Computed values

DFT (r2SCAN) gives NiCo3 (space group Pmm2) a volume of the unit cell of 42.40 Å³ and a number of formula units Z of 1.

GFN1-xTB (tight binding) predicts that W7Ta (space group P-4m2) has a volume of the unit cell of 138.3 Å³, a number of formula units Z of 1 and a volume per atom of 17.28 Å³.

PET-MAD-S 1.6 (machine-learned potential) gives Al2InP3 (space group P3m1) a volume of the unit cell of 133.1 Å³, a number of atoms in the cell of 6 and a volume per atom of 22.18 Å³.

mBEEF gives fluorite-type SrCl2 (space group Fm-3m) a volume of the unit cell (Z = 4) of 352.9 Å³.

DFT (r2SCAN) gives Au8TaO32As7 (space group C2) a volume of the unit cell of 1506 Å³ and a number of formula units Z of 2.

MS0 gives Al4GaCe2Si (space group Amm2) a volume of the unit cell (Z = 2) of 311.4 Å³.

r2SCANh gives MnSb2O6 (space group P42/mnm) a volume of the unit cell of 208.3 Å³ and a number of atoms in the cell of 18.

hybrid DFT (HSE06) predicts that Au4ScZr3 (space group I4mm) has a volume of the unit cell (16 atoms) of 317.5 Å³.

DFT (r2SCAN) predicts that V3Nb2Si4 (space group P21/c) has a volume of the unit cell (18 atoms) of 250.9 Å³.

DFT (r2SCAN) gives Al8Fe4Np (space group I4/mmm) a volume of the unit cell (Z = 2) of 381.9 Å³ and a volume per atom of 14.69 Å³.

hybrid DFT (HSE06) predicts that Ti2Au4Cd3 (space group P-3m1) has a volume of the unit cell (9 atoms) of 163.1 Å³ and a volume per atom of 18.13 Å³.

GFN1-xTB (tight binding) gives Ge2C3 (space group R3m) (remark: doubtful: it relaxed to a cell whose proportions differ from the given one's by over 8%) a volume of the unit cell (hexagonal axes, Z = 6) of 340.6 Å³ and a volume per atom of 11.35 Å³.

PET-OMat-S (machine-learned potential) predicts that Mg3Cd2ZnSe6 (space group P-4m2) has a volume of the unit cell of 327.8 Å³ and a number of atoms in the cell of 12.

hybrid DFT (HSE06) gives Ti7Ni16SiO32 (space group P-43m) a volume of the unit cell of 571.2 Å³ and a number of formula units Z of 1.

hybrid DFT (HSE06) gives ordered Cu2MgSi0.5Ge0.5Se2S2 (space group Amm2) a volume of the unit cell of 664.7 Å³ and a number of atoms in the cell of 32.

DFT-PBEsol gives anti-K2NiF4-type Bi2Ca4O a volume of the unit cell of 361.3 Å³ and a number of atoms in the cell of 14.

r2SCAN+D4 predicts that RhTe6Cl3 (space group R-3c) has a volume of the unit cell (hexagonal axes) of 1761 Å³ and a number of atoms in the cell of 60.

DFT (r2SCAN) predicts that Pd2Ga3 (space group P-3m1) has a volume of the unit cell (5 atoms) of 81.01 Å³.

DFT (r2SCAN) gives CaRb2F4 (space group I4/mmm) a volume of the unit cell of 274.2 Å³ and a number of formula units Z of 2.

DFT (r2SCAN) predicts that U3RbCs4O12 (space group Im-3m) has a volume of the unit cell of 744.0 Å³, a number of atoms in the cell of 40 and a volume per atom of 18.60 Å³.

DFT (r2SCAN) gives V2MnOs2 (space group I4mm) a volume of the unit cell (10 atoms) of 129.8 Å³ and a volume per atom of 12.98 Å³.

DFT-PBE predicts that Pd2Os8Hf9 (space group I4/mmm) has a volume of the unit cell of 657.4 Å³, a number of formula units Z of 2 and a volume per atom of 17.30 Å³.

DFT-PBEsol gives AuCeOS (space group Cmme) a volume of the unit cell (16 atoms) of 280.2 Å³.

DFT-PBE gives NaCs3Te (space group Pnma) a volume of the unit cell (Z = 4) of 1431 Å³.